Calculated properties

When Y4CuAl3 (space group P4/mmm) is calculated with DFT-r2SCAN, the Im ε<sub>inter</sub> at ħω = 0.5 eV is 33, the Im ε<sub>inter</sub> at ħω = 0.75 eV is 26, the Im ε<sub>inter</sub> at ħω = 1 eV is 25, the Im ε<sub>inter</sub> at ħω = 1.25 eV is 32, the Im ε<sub>inter</sub> at ħω = 1.5 eV is 26 and the Im ε<sub>inter</sub> at ħω = 2 eV is 22.
When Eu(OH)<sub>2</sub>Br (space group P2<sub>1</sub>/m) is calculated with r2SCAN+rVV10, the formation enthalpy is -1.96 eV atom⁻¹.
We ran DFT-r2SCAN on ZrCuZn (space group Immm) and found that its real dielectric function ε<sub>1</sub>(633 nm) is -9.7 and its optical dielectric constant (imaginary part, 633 nm) is 34.
When lanthanum borate (space group Pnma) is calculated with DFT-r2SCAN, the static ε<sub>r</sub> is 14.1. Experimentally, LaBO3 (Pnma) has a static permittivity of 12.5 (ceramic, at microwave frequency).
When electrons in C6H3KN2O4 (space group Cc) is calculated with HSE06 + SOC, the max. power factor/τ (T = 300 K) is 8.5 ×10¹⁰ W/(m K² s), the max. power factor/τ (T = 600 K) is 17 ×10¹⁰ W/(m K² s) and the max. power factor/τ (T = 900 K) is 21 ×10¹⁰ W/(m K² s).
When AuGaBrI<sub>3</sub> (space group P1) is calculated with PET-OMat-S+D3(BJ) (machine-learned potential), the atomic volume is 36.2 Å³ per atom.
We ran HISS+SOC on HfZrTiPdNi3As4 (space group P1) and found that its computed HOMO-LUMO gap is 0.000 eV.
We ran DFT-r2SCAN on the (110) RhAg<sub>3</sub>Zn<sub>4</sub> surface (space group P4/mmm) (t<sub>film</sub> = 4.3 Å) and found that its work function is 4.40 eV.
We ran DFT-r2SCAN on the (10-14) surface of Cd4Ta2O9 (space group P-3c1) and found that its surface formation energy is 0.99 J m-2.
When a sodium-on-calcium antisite defect (Na<sub>Ca</sub>) in double perovskite NaCa<sub>2</sub>IO<sub>6</sub> is calculated with r2SCAN with HSE06 band edges (remark: further charges may be stable), the FWHM at 300 K of the luminescence from electron capture by a centre of charge 0 is 0.71 eV.
We ran DFT-r2SCAN on Li<sub>2</sub>B<sub>3</sub>O<sub>4</sub>F<sub>3</sub> (space group P2<sub>1</sub>2<sub>1</sub>2<sub>1</sub>) (remark: signs depend on the cell's orientation) and found that its ionic part of the EO coefficient r<sub>52</sub> is -0.24 pm/V, its ionic part of the EO coefficient r<sub>63</sub> is -0.21 pm/V and its ionic part of the EO coefficient r<sub>41</sub> is -0.06 pm/V.
We ran MACE-MPA-0 (machine-learned potential) on TiPtSSe<sub>3</sub> (space group P3m1) (remark: doubtful: it includes the strain energy of another functional's geometry) and found that its formation enthalpy is -0.71 eV atom⁻¹.
We ran DFT-r2SCAN on lanthanum hafnate (space group P2<sub>1</sub>) and found that its elastic constant C<sub>46</sub> is 2.9 GPa.
When the 193Ir Mössbauer spectrum of Sr<sub>2</sub>Ir<sub>4</sub>Ge<sub>3</sub>As (space group P-4m2) is calculated with DFT-r2SCAN, the average isomer shift relative to Ir metal is 0.02 mm/s.
We ran DFT-HSE06 on thorium tetrachloride (space group I4<sub>1</sub>/a) and found that its computed band gap is 5.40 eV.
We ran r2SCAN + SOC on free carriers (electrons) in SbS (space group P-3m1) (remark: The undoped crystal's own electrons and holes change the coefficient by 10 μV/K or more up to 10¹⁹ per cm³ at 300 K, up to 10²⁰ at 600 K and up to 10²⁰ at 900 K, and the second set's often at heavier doping and lower temperature too. Those values hang on the gap, and on giving electrons and holes the same relaxation time. r2SCAN usually makes a gap too narrow. HSE06 gives these bands a gap of 0.05 eV) and found that its thermopower at 300 K for a doping level of 1e+18 cm⁻³ is -57 uV/K, its thermopower at 300 K for a doping level of 1e+19 cm⁻³ is -65 uV/K, its thermopower at 300 K for a doping level of 1e+20 cm⁻³ is -26 uV/K and its thermopower at 300 K for a doping level of 1e+21 cm⁻³ is -41 uV/K.
We ran DFT-r2SCAN on CaPd<sub>8</sub>Zn<sub>4</sub> (space group I4/mmm) and found that its density of states at the Fermi level is 0.31 per eV per atom.
When Ba<sub>3</sub>GaS<sub>4</sub>Cl (space group Pnma) is calculated with r2SCAN+rVV10, the highest phonon frequency ω<sub>max</sub> is 414 cm-1, the highest Γ-point LO phonon wavenumber is 414 cm-1, the phonon band center is 158 cm-1, the T<sub>D</sub> derived from the average phonon frequency is 303 K, the width of the widest forbidden frequency range between phonon bands is 120 cm-1 and the zero-point energy correction is 29.4 meV atom⁻¹.
When the (201) LaY<sub>5</sub>Cu<sub>4</sub> surface (space group P4/m) is calculated with DFT-r2SCAN, the surface formation energy is 1.08 J m-2.
When Mg29Hf6BiN4 (space group P3m1) (no spin) is calculated with DFT-r2SCAN, the ρ<sub>calc</sub> is 4.11 g/cm³, the energy of cohesion is 3.11 eV atom⁻¹ and the DOS at the Fermi level is 0.369 per eV per atom.
We ran r2SCAN+U on SnVO(PO<sub>4</sub>) (space group P-1) (calculated at 600 K) and found that its lattice contribution to the thermal conductivity parallel to a is 1.6 W/m-K, its b-axis lattice thermal conductivity is 1.6 W/m-K and its c-axis phonon thermal conductivity k<sub>ph</sub> is 1.4 W/m-K.
When Ba3TiMo2O9 (space group C2) is calculated with r2SCAN+U, the atomic volume is 13.3 Å³ per atom.
When Nb4SiC2Sb (space group P-6m2) is calculated with DFT-r2SCAN, the atomic volume is 14.9 Å³ per atom.
We ran DFT-PBEsol on layered antiperovskite Li7O2Br3 (space group I4/mmm) and found that its wavenumber of the lowest-lying optical phonon at the Brillouin zone centre (negative if imaginary) is 74.28 cm-1, its ⟨ε<sub>∞</sub>⟩ is 3.613, its n<sub>avg</sub> (long-wavelength limit, mean over directions) is 1.901 and its optical anisotropy Δn (n<sub>e</sub> − n<sub>o</sub>) is 0.001.
When Li<sub>3</sub>Sc<sub>3</sub>SiS<sub>8</sub> (space group R-3m) is calculated with DFT-r2SCAN, the formation energy relative to the convex hull is 63 meV atom⁻¹, the energy of cohesion is 4.71 eV atom⁻¹ and the ρ<sub>calc</sub> is 2.63 g/cm³.
When RuCu2Ti (space group F-43m) is calculated with DFT-r2SCAN, the DOS within ~0.2 eV of E<sub>F</sub> is 0.296 states/eV per atom and the average band velocity magnitude at E<sub>F</sub> is 3.841 10⁵ m/s.
When the (010) Ga<sub>7</sub>BN<sub>8</sub> surface (space group Cm) (outermost layer N, subsurface Ga<sub>4</sub>N<sub>2</sub>, from the bulk band edges) is calculated with DFT-r2SCAN, the surface EA is 3.16 eV.
When Sc<sub>4</sub>V<sub>2</sub>Zn<sub>3</sub>C<sub>3</sub> (space group C2/c) is calculated with DFT-r2SCAN, the ⟨q<sub>Bader</sub>⟩(Sc) is 1.60 e, the ⟨q<sub>Bader</sub>⟩(V) is 1.22 e, the ⟨q<sub>Bader</sub>⟩(Zn) is -0.95 e and the ⟨q<sub>Bader</sub>⟩(C) is -1.99 e.
When Ni8SiAs2 (space group C2/m) is calculated with DFT-r2SCAN, the shear elastic modulus is 50.8 GPa, the tensile modulus is 140 GPa, the Poisson ratio is 0.38, the ρ<sub>calc</sub> is 8.57 g/cm³, the bulk modulus (K) is 190 GPa and the universal elastic anisotropy index is 1.6.
When BaCoGa<sub>3</sub> (space group Pm-3m) is calculated with DFT-r2SCAN, the relative change in magnetic moment per unit volumetric strain, (dM/M)/(dV/V) is 6.91 and the bulk modulus (K) is 68.6 GPa.
We ran DFT-r2SCAN on Ba<sub>3</sub>Pd<sub>4</sub>Ag<sub>2</sub> (space group C2/m) and found that its ⟨q<sub>Bader</sub>⟩(Ba) is 1.22 e, its ⟨q<sub>Bader</sub>⟩(Pd) is -0.72 e and its ⟨q<sub>Bader</sub>⟩(Ag) is -0.38 e.
We ran PET-MAD-S 1.6 (machine-learned potential) on Pt<sub>5</sub>CuP (space group P4/mmm) (-0.75% biaxial strain parallel to (001)) and found that its E<sub>strained</sub> − E<sub>unstrained</sub> is 1.777 meV atom⁻¹ and its mean in-plane stress σ<sub>∥</sub> (positive = tensile) is -2.595 GPa.